{"formula": "Mg5Rh4Ag", "sg": "No. 123", "xc": "r²SCAN", "average Bader volume of Mg [Å3]": 5.3, "average Bader volume of Rh [Å3]": 25.2, "average Bader volume of Ag [Å3]": 25.9}
{"formula": "Zr4NbGa3", "sg": "No. 140", "xc": "r²SCAN", "average Bader volume of Zr [Å3]": 16.9, "average Bader volume of Nb [Å3]": 18.8, "average Bader volume of Ga [Å3]": 22.6}
{"formula": "ordered Hf0.5Zr0.5B2", "sg": "No. 191", "xc": "r²SCAN", "average Bader volume of Hf [Å3]": 11.4, "average Bader volume of Zr [Å3]": 11.9, "average Bader volume of B [Å3]": 9.3}
{"formula": "Sc5Ir2Ga5", "sg": "No. 71", "xc": "r²SCAN", "average Bader volume of Sc [Å3]": 12.0, "average Bader volume of Ir [Å3]": 26.6, "average Bader volume of Ga [Å3]": 20.6}
{"formula": "Ta2MoRh", "sg": "No. 225", "xc": "r²SCAN", "average Bader volume of Ta [Å3]": 14.3, "average Bader volume of Mo [Å3]": 17.6, "average Bader volume of Rh [Å3]": 18.6}
{"formula": "RbGeON", "sg": "Pca21", "xc": "r²SCAN", "average Bader volume of Rb [Å3]": 24.0, "average Bader volume of Ge [Å3]": 8.7, "average Bader volume of O [Å3]": 16.9, "average Bader volume of N [Å3]": 15.2}
{"formula": "BaLaAuSe3", "sg": "No. 63", "xc": "r2SCAN+rVV10", "average Bader volume of Ba [Å3]": 27.0, "average Bader volume of La [Å3]": 21.2, "average Bader volume of Au [Å3]": 24.4, "average Bader volume of Se [Å3]": 32.2}
{"formula": "NaLiCaCl4", "sg": "Imma", "xc": "r2SCAN+rVV10", "average Bader volume of Na [Å3]": 8.8, "average Bader volume of Li [Å3]": 3.9, "average Bader volume of Ca [Å3]": 12.9, "average Bader volume of Cl [Å3]": 35.2}
{"formula": "K2PbHfTe4", "sg": "P2/m", "xc": "r2SCAN+rVV10", "average Bader volume of K [Å3]": 22.7, "average Bader volume of Pb [Å3]": 26.8, "average Bader volume of Hf [Å3]": 15.8, "average Bader volume of Te [Å3]": 47.0}
{"formula": "4H-SnS2", "sg": "P63mc", "xc": "r2SCAN+rVV10", "average Bader volume of Sn [Å3]": 14.4, "average Bader volume of S [Å3]": 27.4}
{"formula": "Rb3LiPu2O6", "sg": "C2/m", "xc": "r2SCAN+U", "average Bader volume of Rb [Å3]": 23.4, "average Bader volume of Li [Å3]": 4.0, "average Bader volume of Pu [Å3]": 16.8, "average Bader volume of O [Å3]": 16.9}
{"formula": "Zn3MnS4", "sg": "No. 215", "xc": "r²SCAN", "average Bader volume of Zn [Å3]": 13.2, "average Bader volume of Mn [Å3]": 13.9, "average Bader volume of S [Å3]": 26.9}
{"formula": "Fe3PtP8", "sg": "P2/m", "xc": "r²SCAN", "average Bader volume of Fe [Å3]": 9.7, "average Bader volume of Pt [Å3]": 16.1, "average Bader volume of P [Å3]": 14.7}
{"formula": "Tl2MnCl2F2", "sg": "No. 139", "xc": "r2SCAN+U+rVV10", "average Bader volume of Tl [Å3]": 26.9, "average Bader volume of Mn [Å3]": 10.5, "average Bader volume of Cl [Å3]": 28.6, "average Bader volume of F [Å3]": 13.7}
{"formula": "CaHg3", "sg": "No. 194", "xc": "r²SCAN", "average Bader volume of Ca [Å3]": 14.3, "average Bader volume of Hg [Å3]": 28.0}
{"formula": "Ca2Cu5Si3", "sg": "No. 72", "xc": "r²SCAN", "average Bader volume of Ca [Å3]": 13.0, "average Bader volume of Cu [Å3]": 15.8, "average Bader volume of Si [Å3]": 18.5}
{"formula": "CsCoVF6", "sg": "No. 2", "xc": "r2SCAN+U", "average Bader volume of Cs [Å3]": 38.3, "average Bader volume of Co [Å3]": 9.1, "average Bader volume of V [Å3]": 7.7, "average Bader volume of F [Å3]": 14.6}
{"formula": "Sr2CaS3", "sg": "No. 71", "xc": "r2SCAN+rVV10", "average Bader volume of Sr [Å3]": 18.4, "average Bader volume of Ca [Å3]": 13.9, "average Bader volume of S [Å3]": 34.6}
{"formula": "CeAu4Si2", "sg": "Cmmm", "xc": "r²SCAN", "average Bader volume of Ce [Å3]": 19.9, "average Bader volume of Au [Å3]": 20.8, "average Bader volume of Si [Å3]": 14.2}
{"formula": "BiF5", "sg": "No. 15", "xc": "r2SCAN+rVV10", "average Bader volume of Bi [Å3]": 11.9, "average Bader volume of F [Å3]": 14.7}
{"formula": "NaLiMoCl6", "sg": "No. 163", "xc": "r2SCAN+U", "average Bader volume of Na [Å3]": 9.5, "average Bader volume of Li [Å3]": 3.6, "average Bader volume of Mo [Å3]": 12.4, "average Bader volume of Cl [Å3]": 31.1}
{"formula": "Ti2In2C", "sg": "No. 166", "xc": "r²SCAN", "average Bader volume of Ti [Å3]": 10.3, "average Bader volume of In [Å3]": 25.4, "average Bader volume of C [Å3]": 14.1}
{"formula": "SrMg4Au2", "sg": "P42/mnm", "xc": "r²SCAN", "average Bader volume of Sr [Å3]": 20.5, "average Bader volume of Mg [Å3]": 9.8, "average Bader volume of Au [Å3]": 50.2}
{"formula": "CsCdNpSe3", "sg": "No. 63", "xc": "r2SCAN+rVV10", "average Bader volume of Cs [Å3]": 38.5, "average Bader volume of Cd [Å3]": 20.3, "average Bader volume of Np [Å3]": 22.1, "average Bader volume of Se [Å3]": 37.7}